Crystal  Space group  Functional  Result
AgCO2N6  P2/c, monoclinic  r2SCAN meta-GGA  Ag 4d orbital occupancy per atom 9.9; band center ε_4d − E_VBM of occupied Ag states -1.76 eV; C 2p orbital occupancy per atom 1.9; band center ε_2p − E_VBM of occupied C states -6.73 eV; O 2p orbital occupancy per atom 4.5; band center ε_2p − E_VBM of occupied O states -3.83 eV
Tl2PuO2F4  C2/m, monoclinic  r2SCAN+U  Pu 5f orbital occupancy per atom 4.7; band center ε_5f − E_VBM of occupied Pu states -1.72 eV; O 2p orbital occupancy per atom 4.2; band center ε_2p − E_VBM of occupied O states -2.72 eV; F 2p orbital occupancy per atom 5.5; band center ε_2p − E_VBM of occupied F states -2.42 eV
Ca2ZnIn  P4/mmm, tetragonal  r2SCAN meta-GGA  Zn 3d orbital occupancy per atom 10; occupied Zn 3d band centre relative to E_F -7.17 eV; In 5s orbital occupancy per atom 1.6; occupied In 5s band centre relative to E_F -5.11 eV; In 5p orbital occupancy per atom 2.9; occupied In 5p band centre relative to E_F -1.40 eV
C17H14AgClN2O5  P21/m, monoclinic  r2SCAN+rVV10  Ag 4d orbital occupancy per atom 9.8; band center ε_4d − E_VBM of occupied Ag states -2.08 eV; C 2p orbital occupancy per atom 2.7; band center ε_2p − E_VBM of occupied C states -5.24 eV; O 2p orbital occupancy per atom 4.7; band center ε_2p − E_VBM of occupied O states -3.82 eV
Lu2CuGe4O12  P-1  r2SCAN+U  Ge 4s orbital occupancy per atom 0.5; band center ε_4s − E_VBM of occupied Ge states -7.42 eV; Ge 4p orbital occupancy per atom 1.0; band center ε_4p − E_VBM of occupied Ge states -4.30 eV; O 2p orbital occupancy per atom 5.0; band center ε_2p − E_VBM of occupied O states -2.56 eV
Rb2CaCu3F12  C2/m, monoclinic  r2SCAN meta-GGA  Rb 4p orbital occupancy per atom 6.0; occupied Rb 4p band centre relative to E_F -9.11 eV; Cu 3d orbital occupancy per atom 8.8; occupied Cu 3d band centre relative to E_F -3.90 eV; F 2p orbital occupancy per atom 5.7; occupied F 2p band centre relative to E_F -3.73 eV
Fe2CoNiN  P4/mmm, tetragonal  r2SCAN meta-GGA  N 2p orbital occupancy per atom 4.4; occupied N 2p band centre relative to E_F -7.01 eV
Sc2Co2Ge  C2/c, monoclinic  r2SCAN meta-GGA  Sc 3d orbital occupancy per atom 1.9; occupied Sc 3d band centre relative to E_F -1.98 eV; Co 3d orbital occupancy per atom 7.9; occupied Co 3d band centre relative to E_F -1.95 eV; Ge 4s orbital occupancy per atom 1.4; occupied Ge 4s band centre relative to E_F -9.33 eV
La2IrAl3  P63/mmc  r2SCAN meta-GGA  Al 3p orbital occupancy per atom 2.1; occupied Al 3p band centre relative to E_F -2.95 eV
Mo8P5  Pm  r2SCAN meta-GGA  Mo 4d orbital occupancy per atom 5.4; occupied Mo 4d band centre relative to E_F -3.03 eV; P 3p orbital occupancy per atom 3.3; occupied P 3p band centre relative to E_F -5.27 eV
Li2Nb4O11  C2/m, monoclinic  r2SCAN+rVV10  Nb 4d orbital occupancy per atom 2.6; band center ε_4d − E_VBM of occupied Nb states -3.31 eV; O 2p orbital occupancy per atom 4.8; band center ε_2p − E_VBM of occupied O states -2.10 eV
Cu2Fe3Sn(PO4)6  P1, triclinic  r2SCAN+U  Sn 5p orbital occupancy per atom 0.9; band center ε_5p − E_VBM of occupied Sn states -5.91 eV; P 3p orbital occupancy per atom 1.0; band center ε_3p − E_VBM of occupied P states -5.12 eV; O 2p orbital occupancy per atom 5.1; band center ε_2p − E_VBM of occupied O states -2.94 eV
Cu2Cr3GeS8  R-3m, rhombohedral  r2SCAN meta-GGA  Ge 4p orbital occupancy per atom 2.1; S 3p orbital occupancy per atom 4.7; occupied S 3p band centre relative to E_F -3.31 eV
double perovskite Ba2YRuO6  -  r2SCAN meta-GGA  Ba 5p orbital occupancy per atom 5.9; band center ε_5p − E_VBM of occupied Ba states -11.38 eV; Y 4d orbital occupancy per atom 1.4; band center ε_4d − E_VBM of occupied Y states -3.22 eV; Ru 4d orbital occupancy per atom 5.5; band center ε_4d − E_VBM of occupied Ru states -4.22 eV
Cs2TeI4Cl2  I4/mmm  r2SCAN+rVV10  Cs 5p orbital occupancy per atom 6.0; band center ε_5p − E_VBM of occupied Cs states -7.39 eV; Te 5s orbital occupancy per atom 2.0; band center ε_5s − E_VBM of occupied Te states -11.11 eV; Te 5p orbital occupancy per atom 3.0; I 5p orbital occupancy per atom 5.4
K2YUTe4  P2/m, monoclinic  r2SCAN+rVV10  Te 5s orbital occupancy per atom 1.7; band center ε_5s − E_VBM of occupied Te states -11.27 eV; Te 5p orbital occupancy per atom 4.8; band center ε_5p − E_VBM of occupied Te states -2.86 eV